Within SevenNet-0+D3(BJ) (machine-learned potential), a two-dimensional crystal of BaSbSe2F [P21/c] (1-layer) is found to have an energy of cleavage of 0.48 J/m^2.

Within HSE06+D3, a two-dimensional crystal of WSTe [R3m] (2 layers thick) is found to have an energy of cleavage of 0.38 J/m^2.